r²SCAN gives Co₀.₈Zr₀.₂ glass (remark: a learned potential made the glass) a material density of 8.307 g/cm³ and a ΔE_form of -0.030 eV/atom.

r2SCAN+rVV10 gives amorphous ZrO₂-Sc₂O₃-SrO (21.2 mol% Sc₂O₃ and 9.7 mol% SrO, balance ZrO₂) (remark: a learned potential made the glass) a material density of 4.86 g/cm³.